{"formula": "Ag2 Mg1 Y1", "sg": "Fm-3m", "xc": "DFT-PBEsol", "lowest optical phonon at the zone centre (negative if imaginary) [cm⁻¹]": 74.94, "mean linear thermal expansion coefficient at 300 K [10⁻⁶/K]": 16.00, "mean Grüneisen parameter at 300 K": 1.803, "heat capacity at constant pressure at 300 K [J/(mol K)]": 100.80, "entropy at 298.15 K [J/(mol K)]": 170.92}
{"formula": "Bi3 Ca2 In2", "sg": "C2/m", "xc": "r2SCAN+rVV10", "energy above hull [meV/atom]": 84, "cohesive energy [eV/atom]": 2.98, "states at Fermi level [per eV per atom]": 0.22, "unenhanced Sommerfeld coefficient [mJ/(mol K²)]": 3.64, "density [g/cm³]": 6.76, "formation energy with spin-orbit coupling [eV/atom]": -0.492}
{"formula": "Ba2NiPt3Sn4", "sg": "P-4m2", "xc": "DFT (r2SCAN)", "energy above hull [meV/atom]": 32, "cohesive energy [eV/atom]": 4.62, "states at Fermi level [per eV per atom]": 0.53, "unenhanced Sommerfeld coefficient [mJ/(mol K²)]": 12.5, "density [g/cm³]": 9.71, "formation energy with spin-orbit coupling [eV/atom]": -0.719}
{"formula": "Ga3 Ru2", "sg": "I4/mmm", "case": "uniaxial strain ∥ [100]: -0.75%", "xc": "PBEsol+DMFT", "electronic heat capacity coefficient γ [mJ/(mol K²)]": 4.370}